{"compound": "cubic Co4Ga4La3", "space_group": "I-43m", "method": "r2SCAN", "volume [Å³/atom]": 19.1}
{"compound": "Na2SiO3", "space_group": "Cmc21", "system": "electrons", "method": "r²SCAN with spin–orbit coupling", "highest power factor over relaxation time (300 K) [×10¹⁰ W/(m K² s)]": 2.9, "highest power factor over relaxation time (600 K) [×10¹⁰ W/(m K² s)]": 8.1, "highest power factor over relaxation time (900 K) [×10¹⁰ W/(m K² s)]": 15}
{"compound": "tetragonal GeRhZn", "space_group": "P4/nmm", "method": "r2SCAN", "plasma frequency [eV]": 5.56, "rms Fermi velocity [×10⁵ m/s]": 7.20, "resistivity times mean free path [×10⁻¹⁶ Ω m²]": 11.8, "lowest plasma frequency [eV]": 4.19, "highest plasma frequency [eV]": 6.13, "resistivity times mean free path along best axis [×10⁻¹⁶ Ω m²]": 9.69}
{"compound": "K4Np3PuS8", "space_group": "R-3m", "method": "HSE06", "computed band gap [eV]": 1.40}
{"compound": "Cd3BeO4", "space_group": "Pmn21", "system": "at 600 K", "method": "r2SCAN", "lattice thermal conductivity [W/(m K)]": 2.3, "isotopically pure lattice thermal conductivity [W/(m K)]": 2.4, "lattice thermal conductivity in 100 nm grains [W/(m K)]": 1.9, "lattice thermal diffusivity [mm²/s]": 0.80, "isochoric heat capacity [MJ/(m³ K)]": 2.93, "heat capacity weighted anharmonic linewidth percent of frequency": 4.7}
{"compound": "monoclinic CdCl6Ir", "space_group": "C2", "method": "r²SCAN+rVV10", "states at the Fermi level per eV per atom of its element (Cd 4d)": 0.017, "states at the Fermi level per eV per atom of its element (Ir 5d)": 2.40, "states at the Fermi level per eV per atom of its element (Cl 3p)": 0.33}
{"compound": "monoclinic C13H9CdNO4", "space_group": "C2/c", "method": "r²SCAN+rVV10", "energy of formation [eV/atom]": -0.32}
{"compound": "wurtzite gallium nitride", "space_group": "P6_3mc", "system": "diffusion of the S(N)-V(N) complex, +2 charge state", "method": "HSE06", "remark": "The guest and the vacancy have formal charges of one sign, so they may repel, and be kept together only by the definition", "migration barrier (within the (0 0 1) plane) [eV]": 4.32, "top of the highest hop in which the guest moves [eV]": 4.17}
{"compound": "cubic yttrium oxide", "system": "oxygen–yttrium divacancy (V(O)–V(Y))", "method": "HSE06", "remark": "shallow levels aren't counted", "lowest stable charge [e]": -3}
{"compound": "Fm-3m Au(111) on P63/mmc La(0001)", "method": "r²SCAN+rVV10", "work of separation [J/m²]": 2.98, "shortest distance across [Å]": 2.96, "contact potential [eV]": 1.88}
{"compound": "orthorhombic PtSi2Zr", "space_group": "Cmcm", "method": "r2SCAN", "reflectance (450 nm) [%]": 50, "reflectance (550 nm) [%]": 54, "reflectance (633 nm) [%]": 59, "reflectance (650 nm) [%]": 59}
{"compound": "monoclinic Ag5Pd6Sn", "space_group": "P2/m", "system": "neutral antisite tin on the silver sublattice (Sn(Ag)) (next to 2 Ag, 8 Pd and 2 Sn), vs. pure elements, 24 atoms/cell", "method": "GAM", "remark": "doubtful: it includes the strain energy of another functional's geometry", "defect formation energy [eV]": -1.29}
{"compound": "orthorhombic PdV5", "space_group": "Cmmm", "system": "pressurized to 3 GPa", "method": "MS-PBEl", "volume [Å³/atom]": 13.3}
{"compound": "monoclinic ZrO2", "space_group": "P21/c", "observed": "refractive index = 2.2 (baddeleyite, at 589 nm); ZrO2 (phase not stated): electronic permittivity = 4.8 (from refractive index squared)", "method": "PBEsol", "mean electronic relative permittivity": 5.309, "long-wavelength refractive index (mean over directions)": 2.304}
{"compound": "hexagonal CoGa3La3Sn2", "space_group": "P-62m", "system": "(10-10) surface, 19.2 Å thick film", "method": "PET-OMat-S (machine-learned potential)", "surface energy [J/m2]": 0.60}
{"compound": "orthorhombic Fe2Si7U3", "space_group": "Cmmm", "method": "r2SCAN", "largest spin moment within a sphere [μB]": 2.16}
{"compound": "rhombohedral Ag5Al3Zn3", "space_group": "R3m", "method": "r2SCAN", "volume [Å³/atom]": 16.0}
{"compound": "cubic SrTiO3", "space_group": "Pm-3m", "system": "+1.2% biaxial strain in the (111) plane", "method": "mBEEF", "energy relative to the unstrained cell [meV/atom]": 3.584, "mean in-plane stress, positive in tension [GPa]": 4.441}
{"compound": "cubic CuTe8Zr4", "space_group": "F-43m", "method": "r²SCAN+rVV10", "field gradient Vzz (Cu) [×10²¹ V/m²]": 0.00, "field gradient Vzz (Zr) [×10²¹ V/m²]": 3.28, "field gradient's asymmetry (Zr)": 0.00, "quadrupole coupling size (Zr) [MHz]": 14.0, "highest NQR line (Zr) [MHz]": 4.19}
{"compound": "Cmcm Ta3N5(001) on P-3m1 Pr2O3(0001)", "method": "r²SCAN+rVV10", "work of separation [J/m²]": 2.18, "shortest distance across [Å]": 1.90, "interface dipole [eV]": -0.12}
{"compound": "tetragonal carbon ditelluride (CTe2)", "space_group": "P4_2/mnm", "method": "r²SCAN+D3(BJ)", "computed smallest direct gap [eV]": 1.280}
{"compound": "rhombohedral Br6CsMgRb3", "space_group": "R-3c", "method": "TDDFT on the F centre (PBE0, in an embedded cluster)", "mean energy of the F centre's absorption band by TDDFT [eV]": 2.38, "photon energy of the lowest part of the F centre's band by TDDFT [eV]": 1.97, "splitting of the F centre's band by TDDFT [eV]": 0.75}
{"compound": "rhombohedral Ca2Cl6LiNa", "space_group": "R3", "system": "1/1 superlattice", "method": "r2SCAN", "energy of formation [eV/atom]": -2.45}
{"compound": "Zr2Se3Te", "space_group": "C2/m", "system": "sheet, 1 layer", "method": "HSE06+D3", "cleavage energy [J/m2]": 0.23}
{"compound": "orthorhombic La3O8Re", "space_group": "Cmcm", "method": "HSE06", "electronic permittivity": 4.76, "refractive index": 2.18, "birefringence": 0.033, "reflectance below the gap": 0.138, "electronic polarisability [Å³ per formula unit]": 22.4}
{"compound": "Mn2Al3Si2", "space_group": "Cm", "system": "(010) surface, 7.5 Å film", "method": "PBEsol", "net moment [μB/atom]": 0.22}
{"compound": "monoclinic potassium metaphosphate (KPO3)", "space_group": "P2_1/c", "system": "substitutional chlorine impurity at the oxygen site (Cl(O)), 4e site at (0.27, 0.55, 0.03), most favorable growth conditions for the defect", "method": "r²SCAN with HSE06 band edges", "formation energy with Fermi level in mid gap [eV]": 1.48}
{"compound": "orthorhombic IrNb2Ta", "space_group": "Ama2", "method": "r2SCAN", "interband ε2 (3 eV)": 20, "interband ε2 (5 eV)": 13}
{"compound": "rhombohedral BiInS2", "space_group": "R3m", "method": "r²SCAN+rVV10", "hole mass (in the ab plane) [m_e]": 0.57, "hole mass (along c) [m_e]": 0.30}
{"compound": "tetragonal CuGe3La2Zn4", "space_group": "P-4m2", "method": "r2SCAN", "mean interband ε2 from 800 to 2500 nm": 28}
{"compound": "rhombohedral As2PbTe4", "space_group": "R-3m", "system": "lattice parameters set to GeAs2Te4 values", "method": "rVV10", "lowest optical phonon at the zone centre (negative if imaginary) [cm⁻¹]": 42.61}
{"compound": "Ba2Al4Si3Sn", "space_group": "P-4m2", "method": "SG4", "lowest optical phonon at the zone centre (negative if imaginary) [cm⁻¹]": 60.93}